First-principles data

TiZr4SiSb2 (I4/mcm) / r²SCAN / elastic constant C11: 232 GPa / elastic constant C12: 93.1 GPa / elastic constant C13: 68.6 GPa / elastic constant C33: 220 GPa / elastic constant C44: 50.5 GPa / elastic constant C66: 91.7 GPa
VMgBiO5 (P21/c) / r²SCAN / bulk/shear modulus ratio: 1.79 / longitudinal wave velocity: 5.02 km s⁻¹ / sound velocity v_T (shear mode): 2.84 km s⁻¹ / mean sound speed: 3.16 km s⁻¹ / Debye temperature: 391 K / κ_min: 1.0 W m-1 K-1
GeNb2Te4 (P21/c), oxygen dopant on a tellurium site (O(Te)), site 4e at 0.37 0.74 0.12, in the growth that favours it most / r²SCAN+rVV10 with HSE06 band edges / formation energy (E_F = E_g/2): 2.20 eV
Co2Ru3W (P-6m2) / HISS / calculated VBM–CBM gap: 0.00 eV
CuTlIF2 (P21/m) / HSE06 / max. abs. magnetic moment per Cu atom (within atomic spheres): 0.68 μ_B / max. abs. magnetic moment per I atom (within atomic spheres): 0.13 μ_B
Al3Cu2NiHf3 (P-62m) / r²SCAN / interband contribution to ε_2 at 3 eV: 14 / interband contribution to ε_2 at 5 eV: 9.5
hcp Y / optB86b-vdW / elastic tensor component C13: 24.1 GPa; vs measured: C13 20 GPa (α, single crystal)
LaY6In (P4/mmm) / r²SCAN / density of states at the Fermi level: 0.72 per eV per atom
K3SiH7 (C2/m) / r²SCAN / E_form: -0.20 eV per atom
Ca3SeS2 (P-3m1), nitrogen dopant on a selenium site (N(Se)) / r²SCAN with HSE06 band edges / 0–0 transition energy for electron capture starting from charge state 0: 1.95 eV / lattice relaxation energy for electron capture by the 0 charge state: 0.89 eV / ⟨ħω⟩ (e⁻ capture, initial q = 0): 26 meV / lower limit on the Huang–Rhys factor for electron capture by a center of charge 0: 35.0 / classical activation energy for non-radiative electron capture by a centre of charge 0: 0.31 eV / vertical emission energy for radiative electron capture by the 0 state: 1.05 eV
Ag5Y (P4/mmm) / BEEF-vdW / mean density of states in a window of roughly ±0.2 eV centred on E_F: 0.423 states/eV per atom
SnBe2GeP4 (I-4), holes / r²SCAN+SOC / maximum power factor divided by relaxation time at room temperature: 12 ×10¹⁰ W/(m K² s) / maximum power factor divided by relaxation time at 600 K: 38 ×10¹⁰ W/(m K² s) / maximum power factor divided by relaxation time at 900 K: 72 ×10¹⁰ W/(m K² s)
TaIrAuAl (P4/nmm) / r²SCAN / volume per atom: 15.9 Å³/atom
VZnAgO4, (100) film, about 8 Å thick, with S for the outermost O / HSE06 / calculated smallest direct gap: 2.796 eV
CuNiFe2 (Pmmm) / r²SCAN+SOC / Ni orbital moment for magnetization along the b axis: 0.049 μ_B / Cu orbital moment for magnetization along the b axis: 0.008 μ_B / orbital contribution to the Ni magnetic moment with spins oriented along the a axis: 0.049 μ_B / orbital contribution to the Cu magnetic moment with spins oriented along the a axis: 0.010 μ_B
GaTi2O (P63/mmc) / SevenNet-0 (machine-learned potential) / elastic tensor component C44: 52.51 GPa / maximum phonon frequency at Γ (simulation cell): 335.3 cm^-1 / ν_H: 0.345 / v_L (polycrystal): 5.760 km s⁻¹ / v_t (polycrystal): 2.801 km s⁻¹ / Debye temperature from elastic constants: 397.7 K
Np2ONS (P3m1) / r²SCAN / electron effective mass m*: 12.00 m_0
ZrTe2 (C2/m) / PET-OMAD-S (machine-learned potential) / bulk elastic modulus: 40 GPa
SnBeCu2Se4 (I-4) / r²SCAN / highest polar longitudinal optical phonon frequency: 467 cm^-1
Al5PtRu4 (P4/mmm) / PET-OMat-S (machine-learned potential) / lowest Γ-point phonon frequency excluding acoustic modes (imaginary reported as negative): 65.96 cm^-1
MgSrSbF (P4/nmm) / r²SCAN / principal EFG component V_zz at the F site: -1.44 ×10²¹ V/m² / fluorine electric field gradient (EFG) asymmetry parameter: 0.00
KAuCl2 (R-3m) / r²SCAN+rVV10 / electron density-of-states effective mass: 0.81 m_0 / 300 K effective density of conduction-band states N_C: 1.8e+19 per cm³ / energy offset of the second conduction band from the first: 2.33 eV / hole effective mass m_p*: 1.9 m_0 / DOS effective mass m*_DOS (holes): 4.0 m_0 / hole effective density of states (Nv) at room temperature: 2e+20 per cm³
AuMg31C48 (Cm) / r²SCAN / E_form: 0.15 eV per atom
V2MnTe4 (Fd-3m) / r²SCAN+rVV10 / on-site magnetic moment m_Mn: 4.18 μ_B / on-site magnetic moment m_V: 2.32 μ_B / on-site magnetic moment m_Te: -0.14 μ_B